Calculated properties

Q: What does r2SCAN+rVV10 give for MgCd2Cl6 in C2/m?
A: The mean distance between the cadmium site and the 6 closest atoms is 2.629 Å.